| compound | symmetry | case | observed | theory | remark | result |
|---|---|---|---|---|---|---|
| AgAuAl2Se4 | #82 | - | - | DFT (r2SCAN) | - | mean atomic volume 24.4 A^3/atom |
| zinc blende InSb | - | substitutional oxygen impurity at the antimony site, optimal growth conditions for forming the defect | - | r2SCAN+rVV10 with HSE06 band edges | - | defect formation energy at the valence band maximum (q = -1) 2.63 eV; defect formation energy at the valence band maximum (q = -2) 3.63 eV |
| RbAg2MnCl6 | #2 | - | - | r2SCAN+U+rVV10 | - | Cl 3p PDOS per atom integrated over occupied states 5.6; centroid of the occupied Cl 3p PDOS (E_VBM = 0) -2.70 eV |
| trigonal Mg3Bi2 | - | - | a = 4.68 Å (α hP5) | HSEsol | - | unit-cell parameter a 4.636 Å; unit-cell parameter c 7.311 Å |
| Sr2CuPdCl8 | #69 | - | - | HSEsol | not the ground state | magnetization M 0.08 μB per atom |
| Y3BiO7 | Cmcm | - | - | DFT (r2SCAN) | - | shear elastic modulus 83 GPa; Young's modulus (Y) 212 GPa |
| Mg3CdZn4S8 | #156 | neutral magnesium monovacancy (site 2 of 3), 64-atom simulation cell | - | DFT (PBEsol) | doubtful: the cell isn't fully relaxed | net spin magnetisation per cell 0.670 Bohr magnetons; maximum atom-resolved spin moment 0.197 Bohr magnetons |
| (0 1 0) BeZnSe2 surface | #26 | film thickness 13.2 Å | - | DFT (r2SCAN) | - | γ_surf 0.47 J m-2 |
| Sc11Rh4Al9 | #65 | - | - | DFT (r2SCAN) | - | Fermi-level DOS projected onto Sc 3d orbitals (per eV per Sc atom) 0.59; Fermi-level DOS projected onto Rh 4d orbitals (per eV per Rh atom) 0.27; Fermi-level DOS projected onto Al 3p orbitals (per eV per Al atom) 0.30 |
| (1 0 0) CaYAl surface | #194 | - | - | DFT (r2SCAN) | - | γ_surf 0.93 J m-2 |
| MnAlSn | #129 | parallel magnetic moments | - | WC | - | magnetization M 0.62 μB per atom |
| Mg2LaInSi | #107 | - | - | DFT (PBEsol) | - | minimum optical phonon frequency ω_min at the Γ point (imaginary modes negative) 89.88 1/cm; phonon-limited basal-plane resistivity at 300 K 56.22 micro-ohm cm; ρph(300 K) along c 33.34 micro-ohm cm; e-ph coupling constant 0.615; conduction-electron mean free path at 300 K 4.002 nm |